When BeO in F-43m is calculated with DFT (LDA), the cell volume is 54.12 Å³ and the number of formula units Z is 4.